DFT results

tetragonal scandium zirconium tin carbide Sc2ZrSnC (P4/mmm) by r²SCAN -> N(E_F) with SOC 0.52 per eV per atom
monoclinic cobalt rhodium telluride CoRh2Te6 (C2/m) by r2SCAN+rVV10 -> Co 3d PDOS at E_F (states/eV/Co atom) 0.53, Rh 4d PDOS at E_F (states/eV/Rh atom) 0.37, Te 5s PDOS at E_F (states/eV/Te atom) 0.015, Te 5p PDOS at E_F (states/eV/Te atom) 0.52
tetragonal scandium rhodium boride Sc3Rh5B2 (P4/mbm), (210) slab, terminated by Sc over Sc3Rh3 by r²SCAN -> work function φ 3.80 eV
tetragonal scandium aluminum germanide ScAlGe2 (I4/mmm) by r²SCAN -> interband part of Im ε(ω) at a photon energy of 0.5 eV 97, interband part of Im ε(ω) at a photon energy of 0.75 eV 55, interband part of Im ε(ω) at a photon energy of 1 eV 39, interband part of Im ε(ω) at a photon energy of 1.25 eV 37, interband part of Im ε(ω) at a photon energy of 1.5 eV 34, interband part of Im ε(ω) at a photon energy of 2 eV 32